When trigonal AlSiO$_3$ (P-31m) (temperature: 300, grain: 20, mass of: Al, mass: 69.7) is calculated with Boltzmann equation in r2SCAN, with Al's mass set to 69.7, the share of the lattice thermal conductivity that is tunnelling between modes at 300 K by the Boltzmann equation in r2SCAN, with one element's mass changed is 1.00 %, the share of the heat-carrying phonons' scattering that is by four-phonon collisions at 300 K by the Boltzmann equation in r2SCAN, with one element's mass changed is 2.0 %, the free path beyond which half of the heat is carried at 300 K by the Boltzmann equation in r2SCAN, with one element's mass changed is 253.6 nm, the lattice thermal conductivity along a at 300 K by the Boltzmann equation in r2SCAN, with one element's mass changed is 47.87 W/(m K), the lattice thermal conductivity along b at 300 K by the Boltzmann equation in r2SCAN, with one element's mass changed is 47.87 W/(m K) and the lattice thermal conductivity along c at 300 K by the Boltzmann equation in r2SCAN, with one element's mass changed is 41.61 W/(m K).

When KBrO2F2 (Cmcm) is calculated with r2SCAN, the hole mass (along c) is 1.8 m_e and the hole mass (along b) is 28 m_e.

We ran r2SCAN+rVV10 and r2SCAN on HgZnTe2 (Pmc21) and found that its largest longitudinal e is 0.10 C/m², its largest longitudinal d is 2.3 pC/N, its largest shear d is 4.6 pC/N, its size of hydrostatic d is 1.4 pC/N, its largest longitudinal g is 17.1 mV m/N and its largest thickness coupling k2 is 0.1 %.

We ran r2SCAN+U on Na2CeYF8 (I-4m2) and found that its electrons per atom (filled shells, F 2p) is 5.6 and its band centre from the valence band top (filled shells, F 2p) is -5.64 eV.

When Rh2VAl (I4/mmm) is calculated with r2SCAN, the magnetic moment is 0.27 μB/atom.

When chalcopyrite AgInS2 (I-42d) is calculated with HSEsol, the formation energy is -0.55 eV/atom.

When orthorhombic ordered TiCoSi$_{0.5}$Ge$_{0.5}$ (Pmc2$_1$) (4 + 4 superlattice) is calculated with r2SCAN, the formation energy is -0.67 eV/atom.

We ran r2SCAN on tetragonal SrNi$_2$P$_2$ (I4/mmm) and found that its mean Bader basin volume (Sr) is 18.0 Å³, its mean Bader basin volume (Ni) is 12.2 Å³ and its mean Bader basin volume (P) is 20.7 Å³.